Within DFT (r2SCAN), Ca2Pd6As3 in P-62m is found to have an absorption cross section per unit volume of a small sphere in water from 400 to 700 nm of 17 μm²/μm³ and an absorption cross section per unit volume of a small sphere in water from 700 to 1350 nm of 5.1 μm²/μm³.
La2Au4AlGe3 in P-4m2, no. 115 was studied in DFT (r2SCAN), where its absorption cross section per unit volume of a small sphere in water from 400 to 700 nm equals 15 μm²/μm³ and its absorption cross section per unit volume of a small sphere in water from 700 to 1350 nm equals 6.8 μm²/μm³.
YTaPt6 in P4/mmm was studied in DFT (r2SCAN), where its absorption cross section per unit volume of a small sphere in water from 400 to 700 nm equals 6.6 μm²/μm³ and its absorption cross section per unit volume of a small sphere in water from 700 to 1350 nm equals 2.1 μm²/μm³.
Nb14MoIn in P4/mmm, no. 123 was studied in DFT (r2SCAN), where its absorption cross section per unit volume of a small sphere in water from 400 to 700 nm equals 13 μm²/μm³ and its absorption cross section per unit volume of a small sphere in water from 700 to 1350 nm equals 3.2 μm²/μm³.